DFT results

[r2SCAN+rVV10] C₁₄H₁₅Cl₂NS (P-1): elastic stiffness constant C11 = 20.2 GPa, elastic stiffness constant C12 = 9.1 GPa, elastic stiffness constant C13 = 8.9 GPa, elastic stiffness constant C22 = 21.8 GPa, elastic stiffness constant C23 = 8.2 GPa, elastic stiffness constant C33 = 17.9 GPa
[DFT (r2SCAN)] TiV₂P (Cmcm): elastic stiffness constant C11 = 308 GPa, elastic stiffness constant C12 = 110 GPa, elastic stiffness constant C13 = 129 GPa, elastic stiffness constant C22 = 333 GPa, elastic stiffness constant C23 = 107 GPa, elastic stiffness constant C33 = 354 GPa
[DFT (r2SCAN)] monoclinic BaCO3 (P21/m): elastic stiffness constant C11 = 92.0 GPa, elastic stiffness constant C12 = 55.0 GPa, elastic stiffness constant C13 = 39.7 GPa, elastic stiffness constant C22 = 119 GPa, elastic stiffness constant C23 = 28.6 GPa, elastic stiffness constant C33 = 80.3 GPa
[r2SCAN+rVV10] Ag₃Sc₃HfTe₈ (R-3m): elastic stiffness constant C11 = 91.2 GPa, elastic stiffness constant C12 = 30.3 GPa, elastic stiffness constant C13 = 35.8 GPa, elastic stiffness constant C33 = 70.7 GPa, elastic stiffness constant C44 = 11.5 GPa, elastic stiffness constant C14 = -4.8 GPa
[DFT (r2SCAN)] Pd3Pt4Al2 (C2/m): elastic stiffness constant C46 = 4.3 GPa
[DFT (r2SCAN)] TiW (P2₁/m): elastic stiffness constant C44 = 79.0 GPa, elastic stiffness constant C55 = 68.8 GPa, elastic stiffness constant C66 = 82.1 GPa, elastic stiffness constant C15 = 9.3 GPa, elastic stiffness constant C25 = -2.3 GPa, elastic stiffness constant C35 = -8.8 GPa
[DFT (r2SCAN)] NiRh₂Zn₃ (P-3m1): elastic stiffness constant C11 = 312 GPa, elastic stiffness constant C12 = 136 GPa, elastic stiffness constant C13 = 113 GPa, elastic stiffness constant C33 = 336 GPa, elastic stiffness constant C44 = 62.5 GPa, elastic stiffness constant C14 = 31.6 GPa
[DFT (r2SCAN)] MgTiTa (P4/nmm): elastic stiffness constant C11 = 150 GPa, elastic stiffness constant C12 = 61.1 GPa, elastic stiffness constant C13 = 67.7 GPa, elastic stiffness constant C33 = 89.7 GPa, elastic stiffness constant C44 = 71.0 GPa, elastic stiffness constant C66 = 59.7 GPa
[DFT (r2SCAN)] Ba₂Ti₁₁O₂₄ (P1): elastic stiffness constant C45 = 6.3 GPa, elastic stiffness constant C46 = 8.0 GPa, elastic stiffness constant C56 = 6.6 GPa
[DFT (r2SCAN)] CaGaIrO₆ (P-31c): elastic stiffness constant C11 = 225 GPa, elastic stiffness constant C12 = 119 GPa, elastic stiffness constant C13 = 68.0 GPa, elastic stiffness constant C33 = 110 GPa, elastic stiffness constant C44 = 44.2 GPa, elastic stiffness constant C15 = 19.7 GPa
[r2SCAN+U] La₃FeO₆ (Cmc2₁): elastic stiffness constant C44 = 44.3 GPa, elastic stiffness constant C55 = 39.5 GPa, elastic stiffness constant C66 = 36.0 GPa
[r2SCAN+U] Ni2InGeO6 (P1): elastic stiffness constant C11 = 332 GPa, elastic stiffness constant C12 = 159 GPa, elastic stiffness constant C13 = 134 GPa, elastic stiffness constant C22 = 331 GPa, elastic stiffness constant C23 = 131 GPa, elastic stiffness constant C33 = 297 GPa